First-principles data

crystal	space group	functional	remark	result
LiCuO2	Fd-3m, No. 227	r²SCAN+U+rVV10	-	unit-cell volume 540.8 Å³; number of atoms in the cell 64
NiIn4C2	P-3, No. 147	DFT (r2SCAN)	-	unit-cell volume 1211 Å³; number of atoms in the cell 63
MgPb3Sn2S6	P3m1	PET-OMat-S (machine-learned potential)	-	unit-cell volume 297.2 Å³; number of formula units Z 1
Mn10Ge3Si3	P-62m	DFT (PBE)	-	unit-cell volume 208.3 Å³; number of formula units Z 1; volume per atom 13.02 Å³
Ba3Mg2	P4/mmm, No. 123	DFT (PBEsol)	-	unit-cell volume (10 atoms) 432.9 Å³; volume per atom 43.29 Å³
Ca4Ag3Bi	R-3m, No. 166	DFT (r2SCAN)	-	unit-cell volume (hexagonal axes, Z = 3) 642.2 Å³
Li2TaNbO6	R3, No. 146	MACE-MPA-0 (machine-learned potential)	-	unit-cell volume (hexagonal axes) 329.3 Å³; number of atoms in the cell 30
C16H16N2O4S	P21, No. 4	r²SCAN+rVV10	-	unit-cell volume (Z = 2) 727.0 Å³
LiAg3	Cmmm, No. 65	revPBE	doubtful: it relaxed to a cell whose proportions differ from the given one's by over 8%	unit-cell volume (Z = 2) 144.4 Å³; volume per atom 18.04 Å³
Zn4S2SeTe	P3m1, No. 156	PET-MAD-S 1.6 (machine-learned potential)	-	unit-cell volume 360.4 Å³; number of formula units Z 2
Ti5PdPt4	P4/mmm	DFT (r2SCAN)	-	unit-cell volume (Z = 1) 153.8 Å³; volume per atom 15.38 Å³
Sc4RuPt3	P4/mmm, No. 123	DFT (r2SCAN)	-	unit-cell volume (8 atoms) 138.3 Å³
rock-salt indium phosphide	-	DFT (PBE)	-	unit-cell volume (Z = 4) 169.6 Å³
Ba2YOsO6	Fm-3m	r²SCAN+rVV10	-	unit-cell volume 580.8 Å³; number of formula units Z 4
La3AlO	Pm-3m, No. 221	mBEEF	-	unit-cell volume 125.9 Å³; number of formula units Z 1
Pd4Te3Br4	P-1, No. 2	r²SCAN+rVV10	-	unit-cell volume (Z = 2) 591.6 Å³